Computed values

formula, space group, theory, result
intermetallic NaBeBi, "P4/nmm, no. 129", DFT-PBEsol, unit cell volume 134.9 Å³; number of formula units Z 2
barium bismuth niobium oxide (Ba2BiNbO6), "P4/mmm, no. 123", DFT-PBE, volume of the conventional unit cell (Z = 1) 162.6 Å³; volume per atom 16.26 Å³
intermetallic Y5Zn, "P4/mmm, no. 123", DFT-PBEsol, unit cell volume (6 atoms) 167.0 Å³
Cs2NaMo3O9F3, "R3, no. 146", r²SCAN+rVV10, "cell volume V (hexagonal axes, Z = 3) 868.9 Å³; volume per atom 16.09 Å³"
C15b-type YbCu4In, -, DFT (r2SCAN), volume of the unit cell (24 atoms) 366.2 Å³
LaZn4, Cmcm, DFT-PBEsol, unit-cell volume 375.3 Å³; number of atoms in the cell 20
copper nickel sulfide (CuNi4S8), "F-43m, no. 216", DFT (r2SCAN), cell volume V 849.2 Å³; number of atoms in the cell 52
Nowotny–Juza LiMgAs, -, PET-OMat-S (machine-learned potential), volume of the conventional unit cell (Z = 4) 239.1 Å³